{"compound": "C12H12CuN2O8", "space_group": "P-1", "method": "r2SCAN+rVV10", "Vzz(N) [×10²¹ V/m²]": -4.83, "EFG asymmetry parameter η at the N site": 0.55, "N quadrupolar coupling constant CQ (absolute value) [MHz]": 2.39, "highest N NQR frequency [MHz]": 2.12, "Vzz(Cu) [×10²¹ V/m²]": -15.1, "EFG asymmetry parameter η at the Cu site": 0.22}
{"compound": "GaPdY₄", "space_group": "C2/c", "method": "DFT (r2SCAN)", "atomic volume [Å³/atom]": 27.0}
{"compound": "Ag5InSn2", "space_group": "I4/mmm", "method": "DFT (r2SCAN)", "atomic volume [Å³/atom]": 19.9}
{"compound": "ordered Mg₀.₅Zn₀.₅Se", "space_group": "Pmn2₁", "system": "at 600 K", "method": "r2SCAN+rVV10", "frequency below which phonons contribute 50% of κL in 100 nm grains [1/cm]": 56, "frequency below which phonons contribute 90% of κL in 100 nm grains [1/cm]": 110}
{"compound": "LuO₆V₂", "space_group": "P1̄", "system": "(1 0 0) facet, O termination above O and V, from the bulk band edges", "method": "r2SCAN+U", "CBM depth below vacuum [eV]": 5.41}
{"compound": "AlCaO₅Ta", "space_group": "C2/c", "system": "silicon atom occupying an aluminum lattice site, in the growth that favours it most", "method": "r2SCAN with HSE06 band edges", "remark": "further charges may be stable", "formation energy in the +1 charge state with the Fermi level at the valence band maximum [eV]": -4.04}
{"compound": "BeKSb", "space_group": "P6₃/mmc", "method": "DD-r2SCANH", "calculated energy band gap [eV]": 1.59}
{"compound": "Co₂LaSi₄", "space_group": "Pnma", "method": "DFT (r2SCAN)", "Co–Si nearest-neighbor distance [Å]": 2.19, "La–Si nearest-neighbor distance [Å]": 3.03}